Computed values

ZnCd$_5$S$_4$Se$_2$ (space group Cm) | HSE06 | calculated minimum vertical band gap 1.943 eV
NaCa4Ta3O12 (space group Im-3m) | vdW-DF2 | calculated minimum vertical band gap 3.130 eV
C$_{10}$H$_4$F$_3$NO$_2$S (space group P2$_1$/c), under 4 GPa pressure | HSE06+D3(BJ) | calculated minimum vertical band gap 3.681 eV
AuI (space group C2/m) | GW (G0W0 from HSE06) | calculated minimum vertical band gap 2.729 eV